Simulation summary

Within HSE06 + SOC, n-type carriers in hexagonal thallium(I) arsenate (P6<sub>3</sub>, hexagonal) is found to have a Seebeck coefficient at 900 K (doping 1e+18 per cm³) of -710 μV/K, a Seebeck coefficient at 900 K (doping 1e+19 per cm³) of -512 μV/K, a Seebeck coefficient at 900 K (doping 1e+20 per cm³) of -319 μV/K and a Seebeck coefficient at 900 K (doping 1e+21 per cm³) of -138 μV/K.
N-type carriers in orthorhombic ScPtP (Pnma, orthorhombic) was studied in HSE06 + SOC, where its Seebeck coefficient at 900 K (doping 1e+18 per cm³) equals -22 μV/K, its Seebeck coefficient at 900 K (doping 1e+19 per cm³) equals -23 μV/K, its Seebeck coefficient at 900 K (doping 1e+20 per cm³) equals -34 μV/K and its Seebeck coefficient at 900 K (doping 1e+21 per cm³) equals -49 μV/K.
Positive charge carriers (holes) in rhombohedral ordered HgTe<sub>0.8</sub>Se<sub>0.2</sub> (R3m, rhombohedral) was studied in r2SCAN + SOC (remark: The undoped crystal's own electrons and holes change the coefficient by 10 μV/K or more up to 10¹⁹ per cm³ at 300 K, up to 10²⁰ at 600 K and up to 10²⁰ at 900 K, and the second set's often at heavier doping and lower temperature too. Those values, of which some even have their sign reversed, hang on the overlap, and on giving electrons and holes the same relaxation time. r2SCAN can close a real gap. HSE06 gives these bands no gap), where its Seebeck coefficient at 900 K (doping 1e+18 per cm³) equals -18 μV/K, its Seebeck coefficient at 900 K (doping 1e+19 per cm³) equals 1 μV/K, its Seebeck coefficient at 900 K (doping 1e+20 per cm³) equals 120 μV/K and its Seebeck coefficient at 900 K (doping 1e+21 per cm³) equals 76 μV/K.
Electrons in CdS (P63mc) was studied in HSE06 + SOC, where its Seebeck coefficient at 900 K (doping 1e+18 per cm³) equals -416 μV/K, its Seebeck coefficient at 900 K (doping 1e+19 per cm³) equals -226 μV/K and its Seebeck coefficient at 900 K (doping 1e+20 per cm³) equals -84 μV/K.
Within r2SCAN + SOC, n-type carriers in rhombohedral MgTiN<sub>2</sub> (R-3m, rhombohedral) (remark: The undoped crystal's own electrons and holes change the coefficient by 10 μV/K or more up to 10¹⁸ per cm³ at 600 K and up to 10¹⁹ at 900 K, and the second set's often at heavier doping and lower temperature too. Those values hang on the gap, and on giving electrons and holes the same relaxation time. r2SCAN usually makes a gap too narrow. HSE06 gives these bands a gap of 1.27 eV) is found to have a Seebeck coefficient at 900 K (doping 1e+18 per cm³) of -118 μV/K, a Seebeck coefficient at 900 K (doping 1e+19 per cm³) of -394 μV/K, a Seebeck coefficient at 900 K (doping 1e+20 per cm³) of -282 μV/K and a Seebeck coefficient at 900 K (doping 1e+21 per cm³) of -116 μV/K.
N-type carriers in cubic calcium nitride hydride (Fd-3m, cubic) was studied in r2SCAN + SOC, where its Seebeck coefficient at 900 K (doping 1e+18 per cm³) equals -709 μV/K, its Seebeck coefficient at 900 K (doping 1e+19 per cm³) equals -511 μV/K, its Seebeck coefficient at 900 K (doping 1e+20 per cm³) equals -315 μV/K and its Seebeck coefficient at 900 K (doping 1e+21 per cm³) equals -136 μV/K.
Within HSE06 + SOC, positive charge carriers (holes) in orthorhombic RbPaF<sub>6</sub> (Cmme, orthorhombic) (remark: The holes are so heavy that they may hop rather than move in bands, which the calculation assumes) is found to have a Seebeck coefficient at 900 K (doping 1e+18 per cm³) of 849 μV/K, a Seebeck coefficient at 900 K (doping 1e+19 per cm³) of 651 μV/K, a Seebeck coefficient at 900 K (doping 1e+20 per cm³) of 452 μV/K and a Seebeck coefficient at 900 K (doping 1e+21 per cm³) of 254 μV/K.
N-type carriers in monoclinic YGeF<sub>7</sub> (P2<sub>1</sub>, monoclinic) was studied in r2SCAN + SOC, where its Seebeck coefficient at 900 K (doping 1e+18 per cm³) equals -611 μV/K, its Seebeck coefficient at 900 K (doping 1e+19 per cm³) equals -413 μV/K, its Seebeck coefficient at 900 K (doping 1e+20 per cm³) equals -222 μV/K and its Seebeck coefficient at 900 K (doping 1e+21 per cm³) equals -65 μV/K.
Within HSE06 + SOC, holes in SrAg2Se2 (P-3m1) is found to have a Seebeck coefficient at 900 K (doping 1e+18 per cm³) of 691 μV/K, a Seebeck coefficient at 900 K (doping 1e+19 per cm³) of 493 μV/K, a Seebeck coefficient at 900 K (doping 1e+20 per cm³) of 302 μV/K and a Seebeck coefficient at 900 K (doping 1e+21 per cm³) of 139 μV/K.